We ran r²SCAN on tetragonal Li6 N4 Ru1 (P42/nmc) and found that its unit cell volume (22 atoms) is 212.3 Å³.
When BaNaMg2In2 (P-3m1) is calculated with PBEsol, the conventional cell volume (Z = 1) is 177.3 Å³ and the volume per atom is 29.56 Å³.
We ran r²SCAN on tetragonal ordered CdSe0.25Te0.75 (P-4m2) and found that its unit cell volume (8 atoms) is 269.3 Å³.
When Sc2ZnAl3 (P63/mmc) is calculated with LDA, the unit cell volume (Z = 2) is 201.2 Å³.
When monoclinic Te1 Tl2 (C2/c) is calculated with r²SCAN0, the cell volume (Z = 44) is 4600 Å³.
When fcc Ag is calculated with AM05, the unit cell volume is 66.56 Å³ and the number of atoms in the cell is 4.
We ran HSE03 on rhombohedral Cl1 Y1 (R-3m) and found that its volume of the unit cell (hexagonal axes, Z = 6) is 373.5 Å³ and its volume per atom is 31.13 Å³.
We ran r²SCAN+U on triclinic Ca1 La1 O6 V2 (P-1) and found that its unit cell volume is 229.4 Å³ and its number of formula units Z is 2.
When Na3In2(PO4)3 (C2/c) is calculated with r²SCAN, the unit cell volume (80 atoms) is 960.0 Å³ and the volume per atom is 12.00 Å³.
When trigonal Al1 Co2 Si2 (P-3m1) is calculated with LDA, the conventional cell volume (5 atoms) is 58.72 Å³.
We ran PBEsol on rhombohedral As2 In4 N1 P1 (R3m) and found that its unit cell volume (hexagonal axes, Z = 3) is 577.9 Å³ and its volume per atom is 24.08 Å³.
We ran PET-OMat-S (machine-learned potential) on tetragonal Cl4 Cs2 Sr1 (I4/mmm) and found that its unit cell volume is 570.7 Å³ and its number of formula units Z is 2.
When trigonal In2 O6 W1 (P321) is calculated with r²SCAN, the volume of the unit cell (Z = 3) is 331.3 Å³.
When trigonal Ge3 Se5 Sn3 Te1 (P3m1) is calculated with r²SCAN, the unit cell volume (Z = 1) is 318.3 Å³ and the volume per atom is 26.52 Å³.
We ran HSE06 on rhombohedral Ba2 Bi2 Nb2 O12 Ti1 (R-3m) and found that its volume of the conventional unit cell (hexagonal axes, 57 atoms) is 815.7 Å³.
When tetragonal Bi1 Na1 O6 Ti2 (P4mm) is calculated with PBE0, the cell volume (Z = 1) is 128.3 Å³ and the volume per atom is 12.83 Å³.
When cubic Ca2 Hg1 Sn1 (Fm-3m) is calculated with r²SCAN, the cell volume V (Z = 4) is 447.2 Å³.
When ZnSnNAs (R3m) is calculated with PET-OMAD-S (machine-learned potential), the cell volume (hexagonal axes) is 224.5 Å³ and the number of atoms in the cell is 12.
We ran r²SCAN on tetragonal Al2 In1 N4 Sc1 (P-4m2) and found that its unit-cell volume is 100.8 Å³ and its number of formula units Z is 1.
We ran HSE06 on monoclinic Na1 O2 Rb1 Zn1 (C2/c) and found that its unit-cell volume (20 atoms) is 318.7 Å³.
We ran MACE-MPA-0 (machine-learned potential) on monoclinic Ba1 O5 Pb1 Zr1 (C2/c) and found that its unit cell volume is 556.2 Å³, its number of formula units Z is 4 and its volume per atom is 17.38 Å³.
We ran SevenNet-0 (machine-learned potential) on tetragonal Br1 P1 Sc2 (P4/mmm) and found that its unit cell volume is 76.11 Å³ and its number of formula units Z is 1.
We ran rVV10 on monoclinic Al1 Li1 O6 Si2 (C2/c) and found that its cell volume V is 401.2 Å³ and its number of atoms in the cell is 40.
When tetragonal ordered MgSe0.8Te0.2 (I4/m) is calculated with r²SCAN, the volume of the unit cell is 431.9 Å³, the number of atoms in the cell is 20 and the volume per atom is 21.59 Å³.